{"formula": "La3CoBi", "sg": "Pnma", "xc": "r²SCAN+rVV10", "unit cell volume [Å³]": 602.0, "number of atoms in the cell": 20}